When TiCr2Co9 (P4/mmm) is calculated with HSE06, the unit cell volume (Z = 1) is 123.8 Å³ and the volume per atom is 10.32 Å³.
We ran r²SCAN on Ag8Se (I4/mmm) and found that its unit cell volume (Z = 2) is 320.4 Å³.
We ran SevenNet-l3i5 (machine-learned potential) on FeCoNi (Imm2) and found that its unit cell volume (Z = 2) is 65.62 Å³.
When La3In2Ga (P-3m1) is calculated with r²SCAN, the conventional cell volume is 177.6 Å³, the number of formula units Z is 1 and the volume per atom is 29.61 Å³.